Calculated properties

Q: What does HSE06 give for ferroelectric LiTaO3 (R3c)?
A: The calculated band-gap energy is 5.31 eV.
When it is measured, the band gap is 4.7 eV.

Task: estimate the HSE06 result for GaB2N2P (P3m1).
Answer: calculated band-gap energy 0.00 eV

Task: estimate the HSE06 result for CsRbB2Cl8 (P-3).
Answer: calculated band-gap energy 7.28 eV

Task: estimate the HSE06@PBE result for Cs2O (Pnnm).
Answer: calculated band-gap energy 2.36 eV
As measured, Cs2O (R-3m) has a band gap of 2.0 eV (n-type).

Q: What does HSE06 give for HfZrTi2Ta4Ge4 (Amm2) (at 8 GPa)?
A: The calculated band-gap energy is 0.00 eV.

Q: What does HSE06 give for Nd6N3S4Br (Pnma) (remark: 4f levels left out)?
A: The calculated band-gap energy is 2.13 eV.

Task: estimate the HSE06 result for Ge2Sn (P4/nmm) (on the lattice of Ni2Sn).
Answer: calculated band-gap energy 0.00 eV

Q: What does HSE06 give for Li2CoSnS4 (Pc)?
A: The calculated band-gap energy is 3.03 eV.
When it is measured, the band gap is 2.42 eV (monoclinic).